Calculated properties

According to r2SCAN, Zr2GaC (R-3m, No. 166) has a DOS within ~0.2 eV of EF of 0.306 states/eV per atom, a Fermi-surface average of vF of 5.757 10⁵ m/s, a Drude ħω_p (rms average over x, y and z) of 4.216 eV, a ħω_p,ab of 4.782 eV, a ħω_p,c of 2.753 eV and a directionally averaged resistivity–mean free path product of 17.34 10⁻¹⁶ Ω m².
At the N12 level, Fe7Co (I4/mmm, No. 139) shows a DOS within ~0.2 eV of EF of 0.890 states/eV per atom, a degree of spin polarisation around EF of 27.18 % and a maximum atom-resolved spin moment of 2.379 μ_B.
At the vdW-DF level, Nb3W (Immm, No. 71) shows a DOS within ~0.2 eV of EF of 1.048 states/eV per atom and a Fermi-surface average of vF of 4.844 10⁵ m/s.
At the HSE06 level, SrTiSb (I4/mmm, No. 139) (+0.5% (110) biaxial strain) shows a DOS within ~0.2 eV of EF of 0.610 states/eV per atom, an E_strain of 0.466 meV atom⁻¹ and a ⟨σ∥⟩ (tension positive) of 0.509 GPa.
At the PBEsol level, the (10-10) surface of ScTiSnN (P63mc) (13.7 Å film) shows a DOS within ~0.2 eV of EF of 0.704 states/eV per atom.
According to HISS, BaPdZn2 (R3m) has a DOS within ~0.2 eV of EF of 0.484 states/eV per atom and a Fermi-surface average of vF of 6.525 10⁵ m/s.
According to r2SCAN, Ta2W3Mo2 (R-3m) (-1% biaxial strain in the (0001) plane) has a DOS within ~0.2 eV of EF of 0.374 states/eV per atom, an E_strain of 3.794 meV atom⁻¹ and a ⟨σ∥⟩ (tension positive) of -3.781 GPa.
According to OFR2, CoCuAl (I4mm, No. 107) (under uniaxial strain of +0.75% in the [100] direction) has a DOS within ~0.2 eV of EF of 0.461 states/eV per atom and a Fermi-surface average of vF of 4.058 10⁵ m/s.
At the PBEsol level, Sc2SnN (R-3m) shows a DOS within ~0.2 eV of EF of 0.278 states/eV per atom, a Fermi-surface average of vF of 5.644 10⁵ m/s, a Hill-averaged shear modulus GH of 73.92 GPa, an aggregate Young's modulus Y (VRH) of 182.8 GPa, a C11 of 231.9 GPa and a C12 of 65.04 GPa.
According to PBEsol, Cu2GeS3 (Imm2) (on the lattice of Cu2GeSe3) has a DOS within ~0.2 eV of EF of 0.185 states/eV per atom.
At the r2SCAN level, the (100) surface of BaInP (Pnma, No. 62) (thickness t = 15.2 Å) shows a DOS within ~0.2 eV of EF of 0.390 states/eV per atom.
At the r2SCAN+rVV10 level, the (110) surface of Ti2CrIr (Fm-3m, No. 225) (thickness t = 6.4 Å) shows a DOS within ~0.2 eV of EF of 0.761 states/eV per atom, a degree of spin polarisation around EF of -19.69 % and a maximum atom-resolved spin moment of 3.630 μ_B.
According to PBEsol, Sr2Zn3Al (P-6m2, No. 187) (+1% (11-20) biaxial strain) has a DOS within ~0.2 eV of EF of 0.653 states/eV per atom and a ⟨σ∥⟩ (tension positive) of 0.802 GPa.
According to r2SCAN, inverse Heusler Fe2CoGe (under uniaxial strain of -1% in the [001] direction) has a DOS within ~0.2 eV of EF of 0.662 states/eV per atom, a Fermi-surface average of vF of 3.670 10⁵ m/s, a degree of spin polarisation around EF of -37.79 %, a maximum atom-resolved spin moment of 2.813 μ_B and a longitudinal stress in uniaxial tension (+) or compression (−) of -0.778 GPa.
According to rev-vdW-DF2, Hf2S3Te (P3m1, No. 156) has a DOS within ~0.2 eV of EF of 0.248 states/eV per atom.
At the r2SCAN level, TaZn (P4/mmm) shows a DOS within ~0.2 eV of EF of 0.376 states/eV per atom, a Fermi-surface average of vF of 7.091 10⁵ m/s, a Drude ħω_p (rms average over x, y and z) of 5.938 eV, a ħω_p,ab of 6.770 eV, a directionally averaged resistivity–mean free path product of 10.71 10⁻¹⁶ Ω m² and a (ρλ)_ab of 8.419 10⁻¹⁶ Ω m².